Computed values

compound & symmetry & case & functional & remark & result \\
\hline
SnTe2 & P63mc, hexagonal & - & r²SCAN+rVV10 & - & reflectance (λ = 450 nm) 38 %; reflectance (λ = 550 nm) 43 %; reflectance (λ = 633 nm) 46 %; reflectance (λ = 650 nm) 49 % \\
MgZn2-type Os2Sm & - & (10-11) surface plane, terminated by half a layer of Os, with SmOs beneath & DFT (r2SCAN) & - & surface energy σ 2.0 J/m^2 \\
C9H9CrNO7 & Cc, monoclinic & - & r²SCAN+rVV10 & - & per-atom electron population of the occupied N(2p) states 4.0; DOS-weighted average of E − E_VBM over occupied N 2p states -5.76 eV; per-atom electron population of the occupied H(1s) states 0.6; DOS-weighted average of E − E_VBM over occupied H 1s states -5.71 eV; per-atom electron population of the occupied Cr(3d) states 5.4; DOS-weighted average of E − E_VBM over occupied Cr 3d states -1.62 eV \\
Heusler InMgNi2 & Fm-3m, cubic & - & DFT (r2SCAN) & - & ħω_p 6.6 eV; root-mean-square Fermi velocity 0.66 ×10⁶ m/s; N_↑(E_F) + N_↓(E_F) 0.55 per eV per atom; electron–phonon coupling constant λ 0.24; transport electron-phonon coupling constant 0.26; λ_tr-weighted median phonon energy 14 meV \\
Ba2ZnO3 (001) with an AlInAs2 (112) [zincblende (110)] overlayer, fit 3 & - & - & r²SCAN+rVV10 & - & interfacial work of separation 1.45 J/m^2; smallest cross-interface atomic separation 1.75 Å; interface dipole potential step ΔV 2.13 eV \\
Ba3FeNb2O9 & C2/m, monoclinic & - & r²SCAN+U & - & electron DOS effective mass 1.0 m_0; effective density of states in the conduction band at 300 K 2.5e+19 cm^-3; energy of the next same-spin conduction band above the lowest conduction band 0.09 eV; effective mass of a hole (m*_h) 7.1 m_0; m_dh* 9.8 m_0; effective valence band density of states (300 K) 7.8e+20 cm^-3 \\
O12V5 & C2, monoclinic & 300 K & r²SCAN+U & - & frequency below which phonons contribute 50% of κ_L in 100 nm grains 93 cm^-1; frequency below which phonons contribute 90% of κ_L in 100 nm grains 698 cm^-1 \\
CuIn5Pd4 & P3m1, trigonal & -2% equibiaxial strain in (0001) & DFT (r2SCAN) & - & electronic density of states near the Fermi level (within about 0.2 eV) 0.407 states/eV per atom; elastic strain energy 2.993 meV atom⁻¹; mean biaxial stress (tension positive) -1.265 GPa \\
Al3Ir2PdZr3 & P-62m, hexagonal & (10-10) surface plane, 18.5 Å slab & MACE-MPA-0 (machine-learned potential) & - & surface energy σ 1.9 J/m^2 \\
Sc(HCO2)3 & R-3c, rhombohedral & - & r²SCAN+rVV10 & - & absolute value of eQV_zz/h at the oxygen nucleus 7.79 MHz; max. NQR freq. (O) 2.20 MHz \\
Au2Ge2LaMg2 & R-3m, rhombohedral & - & DFT (r2SCAN) & - & per-atom electron population of the occupied Ge(4s) states 1.5; band center ε_4s − E_F of occupied Ge states -8.88 eV; per-atom electron population of the occupied Ge(4p) states 3.5; band center ε_4p − E_F of occupied Ge states -3.06 eV \\
Ce2O2Se2V & C2/m, monoclinic & - & DFT (r2SCAN) & - & distance to the convex hull 0.0 meV atom⁻¹; E_coh 6.01 eV per atom; ρ_calc 6.34 g/cm3 \\
CdCs4Sn2Zn & C2/m, monoclinic & - & TPSSh & - & calculated minimum direct band gap 0.870 eV \\
Cd3HgTe4 & I-42m, tetragonal & - & r²SCAN+rVV10 & - & mean atomic volume 35 Å³/atom \\
Ga3NiRh4 & R-3m, rhombohedral & - & DFT (r2SCAN) & - & imaginary part of the interband dielectric function at 0.5 eV 41; imaginary part of the interband dielectric function at 0.75 eV 29; imaginary part of the interband dielectric function at 1 eV 26; imaginary part of the interband dielectric function at 1.25 eV 26; imaginary part of the interband dielectric function at 1.5 eV 30; imaginary part of the interband dielectric function at 2 eV 23 \\
F6LiSrZn & P312, trigonal & (11-20) surface plane, 10.3 Å slab & r²SCAN+D4+SOC & - & work function φ 8.9 eV \\
CoCs2F12Pd3 & P-1, triclinic & - & r²SCAN+U & - & distance to the convex hull 20 meV atom⁻¹; ρ_calc 4.76 g/cm3 \\
chalcopyrite CdGeP2 & - & V_P, at the defect's most favorable μ limit & r²SCAN with HSE06 band edges & - & defect formation energy ΔH_D,q (q = +3, E_F = E_V) 1.51 eV; defect formation energy ΔH_D,q (q = +2, E_F = E_V) 1.42 eV; defect formation energy ΔH_D,q (q = +1, E_F = E_V) 1.23 eV; defect formation energy ΔH_D,q (q = 0, E_F = E_V) 1.72 eV; defect formation energy ΔH_D,q (q = -1, E_F = E_V) 2.43 eV; defect formation energy ΔH_D,q (q = -2, E_F = E_V) 4.16 eV \\
Mo2Re2FeCoGa2 & P-4m2 & - & PET-OMat-S (machine-learned potential) & - & mean atomic volume 14 Å³/atom \\
Mg3O11Ta6 & P-3m1, trigonal & free holes & HSE06 with spin–orbit coupling & - & thermoelectric power (TEP) at 600 K with doping of 1e+18 per cubic centimetre 655 uV/K; thermoelectric power (TEP) at 600 K with doping of 1e+19 per cubic centimetre 457 uV/K; thermoelectric power (TEP) at 600 K with doping of 1e+20 per cubic centimetre 264 uV/K; thermoelectric power (TEP) at 600 K with doping of 1e+21 per cubic centimetre 102 uV/K \\
Cl4GaOTa & C2, monoclinic & - & rVV10 & - & harmonic average of the effective mass of holes over crystal directions 0.782 m_0; modulus of rigidity (Hill average) 15.27 GPa; aggregate Young's modulus Y (VRH) 38.32 GPa; ν_H 0.255 \\
F4Mo & Fdd2, orthorhombic & - & r²SCAN+U+rVV10 & - & shear modulus G 15 GPa; elastic modulus (E) 39 GPa \\
amorphous Sb22As14Se64 & - & - & r²SCAN+rVV10 & a learned potential made the glass; its conductivities tend to be high & amorphous limit of thermal conductivity (Cahill–Pohl) at 300 K 0.26 W/(m·K); Cahill minimum lattice thermal conductivity κ_min at high temperature 0.26 W/(m·K); longitudinal acoustic velocity 2.21 km s⁻¹; transverse sound velocity v_t 1.16 km s⁻¹ \\
Co2Ge & Pnma, orthorhombic & - & hybrid DFT (HSE06) & doubtful: the cells may be in different spin or electronic states, so their differences needn't come from the stated change & electronic density of states near the Fermi level (within about 0.4 eV) 0.193 states/eV per atom; degree of spin polarisation around E_F 19.98 %; largest on-site spin moment 1.608 μB \\
monoclinic wolframite NbO4Sc & - & - & DFT (r2SCAN) & - & electron DOS effective mass 2.2 m_0; effective density of states in the conduction band at 300 K 8.1e+19 cm^-3; energy offset of the second conduction band from the first 0.10 eV; effective mass of a hole (m*_h) 3.2 m_0; m_dh* 6.6 m_0; effective valence band density of states (300 K) 4.2e+20 cm^-3 \\
La6Si2Zn & P-62m, hexagonal & (0001) surface plane & DFT (r2SCAN) & - & surface energy σ 0.8 J/m^2 \\
InPd5Zr4 & P4/mmm, tetragonal & uniaxial strain ε = +2% along [110] & vdW-DF2 & - & electronic density of states near the Fermi level (within about 0.2 eV) 1.003 states/eV per atom \\
GaIn5Rh6 & Cmmm, orthorhombic & - & DFT (r2SCAN) & - & imaginary part of the interband dielectric function at 3 eV 12; imaginary part of the interband dielectric function at 5 eV 8.6 \\
BaSn3Te4 & Cmmm & - & r²SCAN+rVV10 & - & effective electron mass in the a direction 0.11 m_0; effective mass of electrons along the crystallographic c axis 0.14 m_0; effective electron mass in the b direction 0.40 m_0 \\
Ag5CoF8 & I-4 & - & hybrid DFT (HSE06) & - & maximum absolute site-projected moment within Co spheres 2.65 μB; maximum absolute site-projected moment within Ag spheres 0.57 μB; maximum absolute site-projected moment within F spheres 0.10 μB \\
C14H14CuN4O8 & P-1, triclinic & - & r²SCAN+rVV10 & - & zz component of the Cu electric-field-gradient tensor in its principal axis system -4.61 ×10²¹ V/m²; asymmetry parameter of the electric field gradient at Cu 0.11; absolute value of eQV_zz/h at the copper nucleus 24.5 MHz; max. NQR freq. (Cu) 12.3 MHz \\
Zr2TiSnO8 & P2 & - & DFT (r2SCAN) & signs depend on the cell's orientation & d14 coefficient 13.5 pC/N; d16 coefficient -12.1 pC/N; d21 coefficient 0.7 pC/N; d22 coefficient -2.8 pC/N; d23 coefficient -1.0 pC/N; d25 coefficient 4.6 pC/N \\